Co3MnNi3Pt in P4mm / r2SCAN (remark: another spin order may be lower) / total spin moment 11.79 μB per formula unit
AgAsEu in P63/mmc / PBEsol / total spin moment 6.99 μB per formula unit
CuH3K in Pm-3m / r2SCAN / total spin moment 0.00 μB per formula unit
CoFeMnNi in P2/m / r2SCAN (remark: not the ground state) / total spin moment 8.28 μB per formula unit
CoNi2Pd2 in I4/mmm / optPBE-vdW (remark: another spin order may be lower) / total spin moment 3.50 μB per formula unit
MgZnBe3Se3S2 in Cmc21 / r²SCAN+rVV10 / total spin moment 0.00 μB per formula unit
KScTe2 in P63/mmc / r²SCAN+rVV10 / total spin moment 0.00 μB per formula unit
Co2Ag2Cu3 in C2/m / r²SCAN-L (remark: another spin order may be lower) / total spin moment 3.30 μB per formula unit